First-principles data

CuAgAu4 (C2/m, monoclinic) by DFT (r2SCAN) → Fermi-level DOS including spin-orbit effects 0.27 per eV per atom
Ag4Sn2Se5 (R-3m, rhombohedral) by r2SCAN+rVV10 → Fermi-level DOS including spin-orbit effects 0.49 per eV per atom
ScV6Sn4 (R-3m) by DFT (r2SCAN) → Fermi-level DOS including spin-orbit effects 0.44 per eV per atom
Zr5Si2Te2 (Cmce, orthorhombic) by DFT (r2SCAN) → Fermi-level DOS including spin-orbit effects 0.32 per eV per atom
Hf2ZnAl (Amm2) by DFT (r2SCAN) → Fermi-level DOS including spin-orbit effects 0.59 per eV per atom, SOC-corrected cohesive energy 4.62 eV per atom
ScHf4In5 (P4/mmm, tetragonal) by DFT (r2SCAN) → Fermi-level DOS including spin-orbit effects 0.54 per eV per atom
ScHf2Zr (R3m, rhombohedral) by DFT (r2SCAN) → Fermi-level DOS including spin-orbit effects 1.27 per eV per atom, SOC-corrected cohesive energy 5.36 eV per atom
Hf4Ir7Si6 (Im-3m, cubic) by DFT (r2SCAN) → Fermi-level DOS including spin-orbit effects 0.20 per eV per atom, SOC-corrected cohesive energy 6.72 eV per atom
AuSe (I4/m) by r2SCAN+rVV10 → Fermi-level DOS including spin-orbit effects 0.26 per eV per atom
BaIrZn2Ga (P4/mmm, tetragonal) by DFT (r2SCAN) → Fermi-level DOS including spin-orbit effects 0.26 per eV per atom
Ca4Cu3Am2O8Cl4 (I4/mmm, tetragonal) by r2SCAN+U+rVV10 → Fermi-level DOS including spin-orbit effects 0.23 per eV per atom
Sr2Ni4SnSi (P-3m1) by DFT (r2SCAN) → Fermi-level DOS including spin-orbit effects 0.58 per eV per atom